Calculated properties

- Pt4Si (platinum silicide) (P4/nmm, No. 129): GGA-PBEsol atomic volume 15.1 Å3/atom
- Ni3Se8 (nickel selenide) (R-3, No. 148): r²SCAN formation enthalpy -0.23 eV atom⁻¹
- Pb3Si (Pmma): HSE06 Debye temperature derived from elastic moduli 142.3 K
- CeCdPN (R-3m, No. 166): HSE06 calculated energy gap 1.17 eV